Computed values

With DFT-r2SCAN, we obtain for YHf2Ga4 (I4/mmm) a real part of the dielectric function at 633 nm of 4.3 and an absorptive part ε2 of the complex permittivity for 633 nm light of 13.